DFT results

[DFT (r2SCAN)] Ba₂V₂Se₅ (Pbam): unit cell volume (72 atoms) = 2035 Å³
[DFT (r2SCAN)] Ag₂CdGeS₂Se₂ (Fmm2): unit cell volume (Z = 4) = 789.1 Å³